Simulation summary

RhInSr₂O₅ (Cmc2₁) | r2SCAN | upper limit on the depth of the polar energy well 19.4 meV per atom | nonpolar reference energy per atom above the polar state 19.4 meV per atom
SiTe (silicon monotelluride) (Cmc2₁) | r²SCAN+rVV10 | upper limit on the depth of the polar energy well 10.5 meV per atom | nonpolar reference energy per atom above the polar state 10.5 meV per atom